Computed values

[r2SCAN+rVV10] orthorhombic TaRb₃Se₄ (Pmn2₁): volume of the conventional unit cell (Z = 2) = 587.4 Å³
[r2SCAN meta-GGA] cubic WTl₂Cl₆ (Fm-3m): volume of the conventional unit cell (Z = 4) = 949.2 Å³